DFT results

monoclinic WO3 (space group P21/c), interstitial O, in the growth that favours it most by r2SCAN with HSE06 band edges (remark: further charges may be stable) → energy of formation for net charge +2 with the electron chemical potential at the VBM -0.43 eV, energy of formation for net charge +1 with the electron chemical potential at the VBM 1.23 eV, energy of formation for net charge 0 with the electron chemical potential at the VBM 2.82 eV, energy of formation for net charge -1 with the electron chemical potential at the VBM 5.86 eV, energy of formation for net charge -2 with the electron chemical potential at the VBM 7.99 eV
Rb2GeS3 (space group C2/m), germanium-site aluminum, under the most favorable growth conditions for the defect by r2SCAN+rVV10 with HSE06 band edges → energy of formation for net charge +1 with the electron chemical potential at the VBM 0.39 eV, energy of formation for net charge 0 with the electron chemical potential at the VBM 1.11 eV, energy of formation for net charge -1 with the electron chemical potential at the VBM 2.09 eV
InGaS3 (space group Cmc21), missing indium atom, under the most favorable growth conditions for the defect by r2SCAN+rVV10 with HSE06 band edges (remark: further charges may be stable) → energy of formation for net charge -3 with the electron chemical potential at the VBM 7.13 eV
CaAl2O4 (space group P21/m), Li on Ca's site, in the growth that favours it most by r2SCAN with HSE06 band edges (remark: further charges may be stable) → energy of formation for net charge +1 with the electron chemical potential at the VBM 3.09 eV, energy of formation for net charge 0 with the electron chemical potential at the VBM 2.11 eV, energy of formation for net charge -1 with the electron chemical potential at the VBM 3.44 eV
cation-ordered rock-salt Li3NbO4, oxygen-site nitrogen, 8c site (0.11, 0.11, 0.11), most favorable growth conditions for this defect by r2SCAN with HSE06 band edges (remark: further charges may be stable) → energy of formation for net charge +3 with the electron chemical potential at the VBM -2.21 eV, energy of formation for net charge +1 with the electron chemical potential at the VBM 0.98 eV, energy of formation for net charge 0 with the electron chemical potential at the VBM 2.40 eV, energy of formation for net charge -1 with the electron chemical potential at the VBM 4.42 eV
GaAl7N8 (space group Cm), aluminum self-interstitial, under the most favorable growth conditions for the defect by r2SCAN with HSE06 band edges → energy of formation for net charge +3 with the electron chemical potential at the VBM -0.38 eV, energy of formation for net charge +2 with the electron chemical potential at the VBM 2.79 eV, energy of formation for net charge +1 with the electron chemical potential at the VBM 5.55 eV, energy of formation for net charge 0 with the electron chemical potential at the VBM 10.12 eV, energy of formation for net charge -1 with the electron chemical potential at the VBM 15.99 eV, energy of formation for net charge -2 with the electron chemical potential at the VBM 21.05 eV
AgAlSiSe4 (space group I-4), aluminum-site titanium, under the most favorable growth conditions for the defect by r2SCAN+rVV10 with HSE06 band edges → energy of formation for net charge +1 with the electron chemical potential at the VBM 0.09 eV, energy of formation for net charge 0 with the electron chemical potential at the VBM 1.11 eV, energy of formation for net charge -1 with the electron chemical potential at the VBM 3.21 eV, energy of formation for net charge -2 with the electron chemical potential at the VBM 6.76 eV
ZnInGaO4 (space group R3m), V on Ga's site, in the growth that favours it most by r2SCAN with HSE06 band edges → energy of formation for net charge +2 with the electron chemical potential at the VBM -3.67 eV
Au2(SeO3)2(SeO4) (space group Cmc21), interstitial hydrogen atom, chemical potential limit: equilibrium with host decomposition phases by r2SCAN+rVV10 with HSE06 band edges (remark: further charges may be stable) → energy of formation for net charge +1 with the electron chemical potential at the VBM -1.22 eV
Be2Ge2AsP3 (space group C2), missing arsenic atom, under the most favorable growth conditions for the defect by r2SCAN with HSE06 band edges → energy of formation for net charge +1 with the electron chemical potential at the VBM 1.52 eV, energy of formation for net charge 0 with the electron chemical potential at the VBM 1.93 eV, energy of formation for net charge -1 with the electron chemical potential at the VBM 2.84 eV
Sr2CrN3 (space group P-1), interstitial hydrogen atom, under the most favorable growth conditions for the defect by r2SCAN with HSE06 band edges → energy of formation for net charge +1 with the electron chemical potential at the VBM 0.13 eV, energy of formation for net charge -1 with the electron chemical potential at the VBM 2.62 eV
chalcopyrite CdGeP2 (space group I-42d), Ge vacancy, in the growth that favours it most by r2SCAN with HSE06 band edges (remark: further charges may be stable) → energy of formation for net charge +3 with the electron chemical potential at the VBM 1.86 eV, energy of formation for net charge +2 with the electron chemical potential at the VBM 1.08 eV, energy of formation for net charge +1 with the electron chemical potential at the VBM 1.44 eV, energy of formation for net charge 0 with the electron chemical potential at the VBM 1.69 eV, energy of formation for net charge -1 with the electron chemical potential at the VBM 3.13 eV, energy of formation for net charge -2 with the electron chemical potential at the VBM 4.65 eV
Mo2Se3S (space group P3m1), Se on S's site, in the growth that favours it most by r2SCAN+rVV10 with HSE06 band edges → energy of formation for net charge 0 with the electron chemical potential at the VBM -0.07 eV
C16H6O8Pb2 (space group C2/m), Cl on O's site, site 8j at 0.2 0.19 0.79, in equilibrium with the phases into which the crystal would decompose by r2SCAN+rVV10 with HSE06 band edges → energy of formation for net charge 0 with the electron chemical potential at the VBM 2.96 eV, energy of formation for net charge -1 with the electron chemical potential at the VBM 6.91 eV
AgIn2SbTe2 (space group Cmc21), antimony-site carbon, under the most favorable growth conditions for the defect by r2SCAN+rVV10 with HSE06 band edges → energy of formation for net charge +1 with the electron chemical potential at the VBM 3.88 eV, energy of formation for net charge 0 with the electron chemical potential at the VBM 3.37 eV, energy of formation for net charge -1 with the electron chemical potential at the VBM 3.57 eV
Ga4Sb3As (space group I-42m), arsenic self-interstitial, under the most favorable growth conditions for the defect by r2SCAN+rVV10 with HSE06 band edges → energy of formation for net charge +1 with the electron chemical potential at the VBM 2.53 eV, energy of formation for net charge 0 with the electron chemical potential at the VBM 3.11 eV, energy of formation for net charge -1 with the electron chemical potential at the VBM 3.48 eV, energy of formation for net charge -2 with the electron chemical potential at the VBM 5.19 eV
In3AsP2 (space group Cc), Ge on P's site, site 4a at 0.38 0.25 0.63, in the growth that favours it most by r2SCAN+rVV10 with HSE06 band edges → energy of formation for net charge 0 with the electron chemical potential at the VBM 1.16 eV, energy of formation for net charge -1 with the electron chemical potential at the VBM 1.19 eV
RbLiHfS3 (space group Cmcm), missing rubidium atom, under the most favorable growth conditions for the defect by r2SCAN with HSE06 band edges (remark: further charges may be stable) → energy of formation for net charge 0 with the electron chemical potential at the VBM 1.53 eV, energy of formation for net charge -1 with the electron chemical potential at the VBM 1.81 eV
Ga2Te3 (space group Cc), gallium-site samarium, Wyckoff site 4a, (x, y, z) = (0, 0.09, 0), atomic chemical potentials minimizing the defect formation energy by r2SCAN+rVV10 with HSE06 band edges → energy of formation for net charge 0 with the electron chemical potential at the VBM 1.63 eV, energy of formation for net charge -1 with the electron chemical potential at the VBM 3.19 eV, energy of formation for net charge -2 with the electron chemical potential at the VBM 4.05 eV
Cu2HfTe2S (space group C2/m), copper antisite on the hafnium site, under the most favorable growth conditions for the defect by r2SCAN with HSE06 band edges (remark: further charges may be stable) → energy of formation for net charge 0 with the electron chemical potential at the VBM 1.65 eV, energy of formation for net charge -1 with the electron chemical potential at the VBM 1.66 eV, energy of formation for net charge -2 with the electron chemical potential at the VBM 1.82 eV, energy of formation for net charge -3 with the electron chemical potential at the VBM 2.51 eV
Na3NdSc2Te6 (space group C2/m), scandium-site zirconium, under the most favorable growth conditions for the defect by r2SCAN+rVV10 with HSE06 band edges → energy of formation for net charge +1 with the electron chemical potential at the VBM -0.84 eV, energy of formation for net charge 0 with the electron chemical potential at the VBM 0.15 eV, energy of formation for net charge -1 with the electron chemical potential at the VBM 1.50 eV
WMoSe2S2 (space group P-6m2), Re on W's site, in the growth that favours it most by r2SCAN+rVV10 with HSE06 band edges → energy of formation for net charge +1 with the electron chemical potential at the VBM 0.32 eV, energy of formation for net charge 0 with the electron chemical potential at the VBM 1.13 eV, energy of formation for net charge -1 with the electron chemical potential at the VBM 2.68 eV
Ag2SnTeSe2 (space group Cmc21), silver-site europium, under the most favorable growth conditions for the defect by r2SCAN+rVV10 with HSE06 band edges (remark: further charges may be stable) → energy of formation for net charge +1 with the electron chemical potential at the VBM 0.36 eV
anti-bixbyite Mg3P2, magnesium-site aluminum, under the most favorable growth conditions for the defect by r2SCAN with HSE06 band edges → energy of formation for net charge +1 with the electron chemical potential at the VBM -1.12 eV, energy of formation for net charge 0 with the electron chemical potential at the VBM 1.08 eV, energy of formation for net charge -1 with the electron chemical potential at the VBM 3.87 eV
CaZrV2O8 (space group I-4m2), oxygen-site nitrogen, Wyckoff 8i, x = 0.2, y = 0, z = 0.66, growth conditions giving the defect its lowest formation energy by r2SCAN with HSE06 band edges (remark: further charges may be stable) → energy of formation for net charge +3 with the electron chemical potential at the VBM -0.36 eV, energy of formation for net charge +2 with the electron chemical potential at the VBM 1.10 eV, energy of formation for net charge +1 with the electron chemical potential at the VBM 2.44 eV, energy of formation for net charge 0 with the electron chemical potential at the VBM 3.94 eV, energy of formation for net charge -1 with the electron chemical potential at the VBM 5.88 eV
Sr2Bi2O7 (space group Imma), missing strontium atom, Wyckoff 4c, x = 0.25, y = 0.25, z = 0.25, at equilibrium with the competing phases the host would decompose into by r2SCAN with HSE06 band edges → energy of formation for net charge +3 with the electron chemical potential at the VBM 1.70 eV, energy of formation for net charge +2 with the electron chemical potential at the VBM 1.87 eV, energy of formation for net charge +1 with the electron chemical potential at the VBM 2.92 eV, energy of formation for net charge -2 with the electron chemical potential at the VBM 7.05 eV
ZnBe3Te4 (space group P-43m), zinc antisite on the tellurium site, under the most favorable growth conditions for the defect by r2SCAN with HSE06 band edges → energy of formation for net charge +2 with the electron chemical potential at the VBM 1.87 eV, energy of formation for net charge +1 with the electron chemical potential at the VBM 2.32 eV, energy of formation for net charge 0 with the electron chemical potential at the VBM 3.49 eV, energy of formation for net charge -1 with the electron chemical potential at the VBM 4.96 eV, energy of formation for net charge -2 with the electron chemical potential at the VBM 7.46 eV, energy of formation for net charge -3 with the electron chemical potential at the VBM 10.80 eV
olivine-type MgAl2S4, missing magnesium atom, under the most favorable growth conditions for the defect by r2SCAN with HSE06 band edges (remark: further charges may be stable) → energy of formation for net charge -2 with the electron chemical potential at the VBM 4.97 eV
C16H14N4O6 (space group P21/c), C vacancy, site 4e at 0.31 0.65 0.2, in equilibrium with the phases into which the crystal would decompose by r2SCAN+rVV10 with HSE06 band edges (remark: further charges may be stable) → energy of formation for net charge 0 with the electron chemical potential at the VBM 0.61 eV
4H-SiC, silicon-site calcium, Wyckoff site 2a, (x, y, z) = (0, 0, 0), atomic chemical potentials minimizing the defect formation energy by r2SCAN with HSE06 band edges → energy of formation for net charge +2 with the electron chemical potential at the VBM 5.52 eV, energy of formation for net charge +1 with the electron chemical potential at the VBM 5.14 eV, energy of formation for net charge 0 with the electron chemical potential at the VBM 5.91 eV, energy of formation for net charge -1 with the electron chemical potential at the VBM 7.20 eV, energy of formation for net charge -2 with the electron chemical potential at the VBM 8.95 eV
Zn2GeSiP4 (space group I-4), P vacancy, in the growth that favours it most by r2SCAN with HSE06 band edges → energy of formation for net charge +3 with the electron chemical potential at the VBM 2.03 eV, energy of formation for net charge +1 with the electron chemical potential at the VBM 1.55 eV, energy of formation for net charge 0 with the electron chemical potential at the VBM 2.27 eV, energy of formation for net charge -1 with the electron chemical potential at the VBM 3.47 eV
CuSi2P3 (space group Cc), phosphorus-site carbon, Wyckoff site 4a, (x, y, z) = (0.12, 0.25, 0.88), atomic chemical potentials minimizing the defect formation energy by r2SCAN with HSE06 band edges → energy of formation for net charge 0 with the electron chemical potential at the VBM 1.85 eV, energy of formation for net charge -1 with the electron chemical potential at the VBM 1.89 eV